Simulation summary

| Formula | Symmetry | System | Method | Remark | ΔE vs. R3 order [meV/atom] |
|---|---|---|---|---|---|
| VHfTaS6 | R-3 | R-3 order with 100% unlike pairs | SevenNet-0 (machine-learned potential) | doubtful: it includes the strain energy of another functional's geometry | 0.284 |